Simulation summary

When Hf5TaSiC3 (P3m1) is calculated with MACE-MPA-0 (machine-learned potential), the unit cell volume (Z = 1) is 159.8 Å³. When N2TaV (Pmm2) is calculated with PBE+rVV10L, the unit cell volume is 39.27 Å³ and the number of formula units Z is 1. When Cs7F11Ni2 (Cmmm) is calculated with r2SCAN+U, the unit cell volume is 862.0 Å³ and the number of formula units Z is 2. We ran r2SCAN meta-GGA on Ga2InNSb2 (Cm) and found that its unit cell volume (Z = 2) is 281.2 Å³ and its volume per atom is 23.43 Å³. When Pb2S3 (R-3m) is calculated with rVV10, the unit cell volume (hexagonal axes) is 383.1 Å³ and the number of atoms in the cell is 15. When BiSe2 (C2/m) is calculated with r2SCAN+rVV10, the unit cell volume is 348.1 Å³, the number of formula units Z is 4 and the volume per atom is 29.01 Å³. When Sc3Bi2N2 (R-3m) is calculated with r2SCAN+D4, the unit cell volume (hexagonal axes) is 389.8 Å³ and the number of formula units Z is 3. We ran DFT (PBEsol) on CGeSnTa (P3m1) and found that its unit cell volume is 71.91 Å³ and its number of atoms in the cell is 4. We ran DFT (PBEsol) on Co2Ni2IrAl5 (C2/m) and found that its unit cell volume is 239.1 Å³ and its number of atoms in the cell is 20. We ran PET-OMat-S (machine-learned potential) on GaMgPt (I4mm) and found that its unit cell volume (6 atoms) is 97.66 Å³. We ran r2SCAN meta-GGA on Ge7O16Ti (Fmmm) and found that its unit cell volume (96 atoms) is 907.2 Å³. We ran r2SCAN meta-GGA on FeCo2Pt (P4/mmm) and found that its unit cell volume (Z = 1) is 49.72 Å³. We ran r2SCAN meta-GGA on Cd3O12PbTi4 (R-3) and found that its unit cell volume (hexagonal axes) is 1554 Å³, its number of atoms in the cell is 120 and its volume per atom is 12.95 Å³. We ran DFT (PBEsol) on In2BAlN4 (I-4) and found that its unit cell volume is 177.8 Å³, its number of atoms in the cell is 16 and its volume per atom is 11.11 Å³. We ran CAM-B3LYP on Pb4S5Se2Sn4Te (Immm) and found that its unit cell volume is 917.4 Å³ and its number of atoms in the cell is 32. When Br6PbRbSb (P312) is calculated with DFT (PBEsol), the unit cell volume is 359.0 Å³ and the number of atoms in the cell is 9. We ran HSE06 hybrid DFT on O6SrTa2 (C2/m) and found that its unit cell volume (18 atoms) is 265.3 Å³. When La2Ti2O7 (Cmc21) is calculated with r2SCAN meta-GGA, the unit cell volume is 558.4 Å³ and the number of formula units Z is 4. When CrLi3O6V2 (C2/m) is calculated with r2SCAN+U+rVV10, the unit cell volume is 211.0 Å³ and the number of atoms in the cell is 24. We ran r2SCAN meta-GGA on NaGe6As6 (C2/m) and found that its unit cell volume (26 atoms) is 627.6 Å³. We ran PET-OMat-S (machine-learned potential) on Fe7Ru (P-6m2) and found that its unit cell volume (8 atoms) is 86.33 Å³. When Li2Na2S4Ti (I-42m) is calculated with r2SCAN meta-GGA, the unit cell volume (Z = 2) is 437.6 Å³. We ran MACE-MPA-0 (machine-learned potential) on O4SiSn (F-43m) and found that its unit cell volume is 550.3 Å³ and its number of formula units Z is 4. We ran DFT (PBEsol) on BaBi4Mg4S2Sr3 (Amm2) and found that its unit cell volume is 821.3 Å³ and its number of formula units Z is 2. When AlNiO2 (C222) is calculated with r2SCAN+U, the unit cell volume is 195.0 Å³ and the number of atoms in the cell is 16. When MgSe2 (P-3m1) is calculated with r2SCAN+D3(BJ), the unit cell volume (3 atoms) is 66.22 Å³. When AsCsNa2 (R3m) is calculated with DFT (PBEsol), the unit cell volume (hexagonal axes) is 433.4 Å³, the number of formula units Z is 3 and the volume per atom is 36.12 Å³. We ran PET-OMAD-S+D3(BJ) (machine-learned potential) on In4AlAs5 (R3m) and found that its unit cell volume (hexagonal axes) is 788.9 Å³ and its number of formula units Z is 3. When Ga3P4 (C2) is calculated with r2SCAN+rVV10, the unit cell volume (112 atoms) is 2237 Å³. We ran DFT (PBEsol) on GePt2Si (P21/m) and found that its unit cell volume is 124.7 Å³ and its number of formula units Z is 2. When CoFe2Ni4Pd (C2/m) is calculated with MACE-MPA-0 (machine-learned potential), the unit cell volume is 190.2 Å³ and the number of formula units Z is 2. We ran PBE+U on Cr2HfO5 (C2/c) and found that its unit cell volume (Z = 4) is 365.8 Å³ and its volume per atom is 11.43 Å³.